* AgCuZnSiSe4 (I-4): HSE12 volume 23 Å³ per atom
* Ba$_2$MgAl$_2$O$_6$ (R$\bar{3}$m): r²SCAN volume 15 Å³ per atom
* YCu$_2$Zn$_3$ (P6/mmm): SevenNet-l3i5 (machine-learned potential) volume 16 Å³ per atom
* Cs2Zn5As4 (Cmcm): r²SCAN volume 23 Å³ per atom